First-principles data

Within hybrid DFT (HSE06), Ti$_2$Te$_3$S in Pm is found to have a computed E$_{gap}$ with SO coupling of 0.00 eV.
Within DFT (r2SCAN), Pd$_3$PtGa in Pnma is found to have a computed E$_{gap}$ with SO coupling of 0.00 eV.
Rh$_3$Zn$_3$Sb in R$\bar{3}$m was studied in hybrid DFT (HSE06), where its computed E$_{gap}$ with SO coupling equals 0.00 eV.
YNiBi in P63mc was studied in hybrid DFT (HSE06), where its computed E$_{gap}$ with SO coupling equals 0.00 eV.